Computed values

[r2SCAN+rVV10] rhombohedral PuCl3 (space group No. 148): unit cell volume (hexagonal axes, 24 atoms) = 768.7 Å³